Simulation summary

Crystal & Symmetry & Theory & Result \\
\hline
K$_3$GaO$_3$ & C2/m & DFT (r2SCAN) & G 18 GPa; modulus of elasticity 48 GPa \\
HfAu$_4$ & I4/m & DFT-PBEsol & G 46 GPa; modulus of elasticity 128 GPa \\
LaIn$_3$ & P6$_3$/mmc & DFT (r2SCAN) & G 29.0 GPa; modulus of elasticity 74.2 GPa; lateral contraction ratio ν 0.28; mass density 7.40 g/cm3; bulk modulus B 55.1 GPa; elastic anisotropy index Aᵁ 0.53 \\
MgMnNi4 & F-43m & DFT (r2SCAN) & G 77 GPa; modulus of elasticity 198 GPa \\